First-principles data

[DFT-r2SCAN] ScIr5P in P4/mmm: electrons per atom (filled shells, Sc 3d) = 2.0, band centre from the Fermi level (filled shells, Sc 3d) = -2.51 eV, electrons per atom (filled shells, Ir 5d) = 7.9, band centre from the Fermi level (filled shells, Ir 5d) = -2.94 eV, electrons per atom (filled shells, P 3p) = 3.5, band centre from the Fermi level (filled shells, P 3p) = -6.14 eV